Computed values

AlCu, slab model of the (010) surface, ca. 8 Å thick, in the ordered crystal's own setting, outermost Al sites occupied by In
functional: optB86b-vdW
average DOS within approximately ±0.2 eV of the Fermi level: 0.420 states/eV per atom

Fe2Ni5Al in P4/mmm
functional: r²SCAN
atomic volume: 11.1 Å³/atom

orthorhombic O18Pb5SnTi6 in Pmm2
functional: HSE
calculated bandgap energy: 2.46 eV

ThRh3 (111) (Pm-3m)/SnNb2O6 (100) (C2/c) Schottky contact
functional: r2SCAN+rVV10 with HSE06 band edges
remark: this method failed a lab check: a barrier's change between two metals on one substrate
Φ_Bn: 0.55 eV
Φ_Bp: 1.93 eV

Ce4CuOS6 in P63mc
functional: HSE
largest unsigned sphere-projected magnetic moment among cerium sites: 0.92 Bohr magnetons
largest unsigned sphere-projected magnetic moment among copper sites: 0.16 Bohr magnetons

trigonal As2Na2Th in P-3m1
functional: r2SCAN+rVV10
m* of holes parallel to the (001) plane: 0.92 mₑ
m*_h,∥c: 1.2 mₑ

Ti2Au2C in R-3m
functional: DFT-LDA
average DOS within approximately ±0.2 eV of the Fermi level: 0.482 states/eV per atom

tetragonal AsPt5Zn(101) slab in P4/mmm, Pt termination above Pt and ZnAs
functional: r²SCAN
work function φ: 5.02 eV

tetragonal CuNi in I41/amd
functional: r²SCAN
3d-projected electron count per Ni site in the occupied bands: 8.9
barycentre of the filled part of the Ni 3d band referenced to the Fermi energy: -1.82 eV
3d-projected electron count per Cu site in the occupied bands: 9.8
barycentre of the filled part of the Cu 3d band referenced to the Fermi energy: -3.07 eV

monoclinic Mg2(CH2O2N)(BO3) in P21
functional: HSE
calculated bandgap energy: 6.15 eV

monoclinic F7LaSi in P21/c
functional: r²SCAN
F_vib including zero-point energy at 50 K: 63 meV atom⁻¹
F_vib including zero-point energy at 100 K: 60 meV atom⁻¹
F_vib including zero-point energy at 200 K: 49 meV atom⁻¹
F_vib including zero-point energy at 298 K: 30 meV atom⁻¹
F_vib including zero-point energy at 600 K: -64 meV atom⁻¹
F_vib including zero-point energy at 1000 K: -245 meV atom⁻¹

trigonal I2Yb in P-3m1, for T = 300 K
functional: r2SCAN+rVV10
phonon frequency at 50% of cumulative κ_lat (grain size 100 nm): 32 cm^-1
phonon frequency at 90% of cumulative κ_lat (grain size 100 nm): 56 cm^-1

orthorhombic HINa2O4 in Pmn21
functional: r²SCAN
E_f: -1.14 eV per atom

orthorhombic AuMg2Y in Cmcm
functional: r²SCAN
Y 4d contribution to N(E_F) in states per eV per Y atom: 1.22
Au 5d contribution to N(E_F) in states per eV per Au atom: 0.046

monoclinic H6Li2O6Pt in P21/c
functional: r2SCAN shifted to the HSE06 gap
refractive index n (λ → ∞): 1.78
high-frequency relative permittivity: 3.15
real part of the complex refractive index at 589 nm: 1.81
birefringence Δn at long wavelengths: 0.040
birefringence at a wavelength of 589 nm: 0.045
Abbe value: 37

tetragonal ordered Zn0.6Mg0.4S0.8Se0.2 in I-4m2
functional: r2SCAN-L
remark: doubtful: it includes the strain energy of another functional's geometry
E_f: -1.15 eV per atom